Computed values

Calculations on a monoclinic Nb6C5(11-1)/tetragonal CoSn2(110) junction with r²SCAN+rVV10 yield an interfacial work of separation of 2.71 J/m^2, a shortest interfacial contact distance of 1.85 Å and a work function difference (Nb6C5 minus CoSn2) of -0.84 eV.
With r²SCAN+rVV10, we obtain for a cubic PbTe(100)/tetragonal BaSe3(001) junction an interfacial work of separation of 0.31 J/m^2, a shortest interfacial contact distance of 2.99 Å and an interfacial dipole of -0.32 eV.
With r²SCAN+rVV10, we obtain for an α-Pt2Si(101)/bcc Mo(110) junction an interfacial work of separation of 3.78 J/m^2, a shortest interfacial contact distance of 2.58 Å and a work function difference (Pt2Si minus Mo) of 0.33 eV.
With r²SCAN+rVV10, we obtain for a SnSe(100) [Pnma]/orthorhombic SnS(100) junction an interfacial work of separation of 0.561 J/m^2, a shortest interfacial contact distance of 3.46 Å and an interfacial dipole of -0.0353 eV.
With r²SCAN+rVV10, we obtain for a tetragonal HfO2(101)/rhombohedral Sb2Te3(0001) junction an interfacial work of separation of 0.42 J/m^2, a shortest interfacial contact distance of 2.92 Å and an interfacial dipole of 0.17 eV.
With r²SCAN+rVV10, we obtain for Fd-3m Si(110) on F-43m CuBr(110) an interfacial work of separation of 1.27 J/m^2, a shortest interfacial contact distance of 2.22 Å and an interfacial dipole of -0.01 eV.
Calculations on a cubic NaF(100)/cubic CaTe(100) junction with r²SCAN+rVV10 yield an interfacial work of separation of 0.517 J/m^2, a shortest interfacial contact distance of 2.38 Å and an interfacial dipole of -1.97 eV.
With r²SCAN+rVV10, we obtain for W(110) on a ZrSi(210) substrate an interfacial work of separation of 4.12 J/m^2, an effective work of adhesion min(W_sep, 2γ_metal) of 4.12 J/m^2, a contact angle of 87 degrees and a vertical distance across the interface of 1.90 Å.
Calculations on an orthorhombic Ir2Si(100)/bcc Cr(110) junction with r²SCAN+rVV10 yield an interfacial work of separation of 4.91 J/m^2, a shortest interfacial contact distance of 2.47 Å and a work function difference (Ir2Si minus Cr) of -0.153 eV.
Calculations on a fcc Ag(111)/cubic Nb3Sn(111) junction with r²SCAN+rVV10 yield an interfacial work of separation of 2.53 J/m^2, a shortest interfacial contact distance of 2.81 Å and a work function difference (Ag minus Nb3Sn) of 0.858 eV.
Calculations on a hexagonal Ru(10-10)/tetragonal CuGaSe2(101) junction with r²SCAN+rVV10 (remark: this method failed a lab check: work of separation) yield an interfacial work of separation of 2.43 J/m^2.
With r²SCAN+rVV10, we obtain for a tetragonal TiAl3(101)/cubic BaS(100) junction (remark: this method failed a lab check: work of separation) an interfacial work of separation of 0.90 J/m^2.
Calculations on a delafossite PtCoO2(0001)/hexagonal LaZn5(0001) junction, coincidence cell 2 with r²SCAN+rVV10 yield an interfacial work of separation of 5.56 J/m^2, a shortest interfacial contact distance of 2.54 Å and a work function difference (PtCoO2 minus LaZn5) of 0.939 eV.
With r²SCAN+rVV10, we obtain for In(101) on a corundum-type In2O3(11−20) substrate (remark: this method failed a lab check: a work of adhesion's change between two substrates) an interfacial work of separation of 1.14 J/m^2, an effective work of adhesion min(W_sep, 2γ_metal) of 1.03 J/m^2 and a contact angle of 0 degrees.
With r²SCAN+rVV10, we obtain for a cubic LaSb(100)/fcc Rh(111) junction an interfacial work of separation of 2.74 J/m^2, a shortest interfacial contact distance of 2.62 Å and a work function difference (LaSb minus Rh) of -1.42 eV.
Calculations on a tetragonal Y2BiO2(101)/tetragonal CuBSe2(110) junction with r²SCAN+rVV10 (remark: this method failed a lab check: work of separation) yield an interfacial work of separation of 0.53 J/m^2.
With r²SCAN+rVV10, we obtain for a rhombohedral CsICl2(01-12)/orthorhombic OsAs2(001) junction an interfacial work of separation of 1.27 J/m^2, a shortest interfacial contact distance of 2.40 Å and an interfacial dipole of 1.67 eV.
With r²SCAN+rVV10, we obtain for a hexagonal Pt2B(0001)/hexagonal Ru(10-11) junction an interfacial work of separation of 4.55 J/m^2, a shortest interfacial contact distance of 2.65 Å and a work function difference (Pt2B minus Ru) of 0.364 eV.
With r²SCAN+rVV10, we obtain for a cubic NbO(100)/orthorhombic YGe(001) junction, coincidence cell 2 an interfacial work of separation of 2.60 J/m^2, a shortest interfacial contact distance of 2.43 Å and a work function difference (NbO minus YGe) of 0.182 eV.
Calculations on a hcp Lu(0001)/orthorhombic TiSi(110) junction with r²SCAN+rVV10 yield an interfacial work of separation of 2.86 J/m^2, a shortest interfacial contact distance of 2.71 Å and a work function difference (Lu minus TiSi) of -0.346 eV.
Calculations on Al(111) on an YB6(111) substrate with r²SCAN+rVV10 yield an interfacial work of separation of 1.49 J/m^2, an effective work of adhesion min(W_sep, 2γ_metal) of 1.49 J/m^2, a contact angle of 63 degrees and a vertical distance across the interface of 1.82 Å.
Calculations on a rocksaline MgMoN2(0001)/tetragonal Ba2TiSi2O8(100) junction with r²SCAN+rVV10 yield an interfacial work of separation of 1.23 J/m^2, a shortest interfacial contact distance of 1.87 Å and an interfacial dipole of -0.08 eV.
With r²SCAN+rVV10, we obtain for I41/a CaMoO4(001) on P42/nmc ZrO2(001) an interfacial work of separation of 2.08 J/m^2, a shortest interfacial contact distance of 2.36 Å and an interfacial dipole of -0.71 eV.
Calculations on a cubic GeTe(100)/tetragonal AgIn5Se8(001) junction with r²SCAN+rVV10 yield an interfacial work of separation of 0.484 J/m^2, a shortest interfacial contact distance of 2.99 Å and an interfacial dipole of -0.384 eV.